{"compound": "Pa2BiCs3O9", "space_group": "P-3m1, No. 164", "method": "HSE06", "calculated band gap [eV]": 2.6}
{"compound": "ordered Ba0.75Ca0.25I2", "space_group": "Cm, No. 8", "method": "r²SCAN+rVV10", "nearest neighbours (Ca–I) [Å]": 3.09, "nearest neighbours (Ba–I) [Å]": 3.35}
{"compound": "K2Mg(SeO4)2·6H2O", "space_group": "P2_1/c, No. 14", "method": "r2SCAN", "elastic constant (C44) [GPa]": 9.5, "elastic constant (C55) [GPa]": 16.1, "elastic constant (C66) [GPa]": 8.5, "elastic constant (C15) [GPa]": -2.8, "elastic constant (C25) [GPa]": 0.2, "elastic constant (C35) [GPa]": 1.0}
{"compound": "Li5Pt", "space_group": "P4/mmm", "method": "r2SCAN", "density of states within about 0.2 eV of the Fermi level [states/eV per atom]": 0.323}
{"compound": "AgAl0.267In0.733O2", "space_group": "R-3m, No. 166", "system": "random substitutional alloy", "method": "r2SCAN", "volume [Å³ per atom]": 14}
{"compound": "Sc6BiAs2Te3", "space_group": "C2/m", "method": "r2SCAN", "colour CIELAB (L*)": 65, "colour CIELAB (a*)": -1, "colour CIELAB (b*)": -1, "colour CIELAB (C*)": 1}
{"compound": "Heusler AlTaCo2", "method": "r2SCAN", "remark": "metallic, and in good metals electrons carry most of the heat", "bulk over shear modulus": 1.78, "longitudinal sound speed [km/s]": 6.00, "transverse sound speed [km/s]": 3.40, "mean sound speed [km/s]": 3.78, "Debye temperature [K]": 479, "minimum lattice thermal conductivity [W/(m K)]": 1.3}
{"compound": "C14H14Cl2N2O4Pt", "space_group": "C2/c, No. 15", "method": "r²SCAN+rVV10", "energy above hull [meV/atom]": 246, "cohesive energy [eV/atom]": 4.90, "density [g/cm³]": 2.30, "formation energy with spin-orbit coupling [eV/atom]": -0.297}
{"compound": "SnY4Te4", "space_group": "C2/m, No. 12", "system": "-1.5% biaxial strain in the (100) plane", "method": "AM05", "density of states within about 0.2 eV of the Fermi level [states/eV per atom]": 0.142}
{"compound": "CdCu2GeTeS3", "space_group": "Cm, No. 8", "method": "r2SCAN", "distance to the next valence band [eV]": 0.03}
{"compound": "Al3BC3", "space_group": "P6_3cm, No. 185", "system": "V_{B} center, site 4b at 1/3 2/3 0.26", "method": "r²SCAN with HSE06 band edges", "remark": "further charges may be stable", "zero phonon line (hole capture at charge -1) [eV]": 1.34, "relaxation energy (hole capture at charge -1) [eV]": 0.54, "mean phonon energy (hole capture at charge -1) [meV]": 66, "lower bound on the Huang Rhys factor (hole capture at charge -1)": 8.2, "classical barrier to nonradiative capture (hole capture at charge -1) [eV]": 0.29, "emission peak if radiative (hole capture at charge -1) [eV]": 0.80}
{"compound": "Sb2Te2Se(0001) [R-3m] on a lanthanum zirconate (110) [Fd-3m] substrate", "method": "r²SCAN+rVV10", "work of separation [J/m²]": 0.26, "shortest distance across [Å]": 3.08, "interface dipole [eV]": 0.06}
{"compound": "SnV6La12", "space_group": "R-3, No. 148", "method": "r2SCAN", "density [g/cm³]": 6.03, "cohesive energy [eV/atom]": 4.01, "states at Fermi level [per eV per atom]": 0.58}
{"compound": "Na2Mg(SO3)2·2H2O", "space_group": "P-1, No. 2", "method": "r²SCAN and r²SCAN+rVV10", "highest polar longitudinal frequency [cm-1]": 3374}
{"compound": "Nb4GeB2P", "space_group": "P-6m2, No. 187", "method": "r2SCAN", "mean Bader basin volume (Nb) [Å³]": 13.2, "mean Bader basin volume (Ge) [Å³]": 20.1, "mean Bader basin volume (B) [Å³]": 12.5, "mean Bader basin volume (P) [Å³]": 18.3}
{"compound": "Ta2AuCuSe5", "space_group": "C2/m, No. 12", "method": "r²SCAN+rVV10", "volume [Å³ per atom]": 22}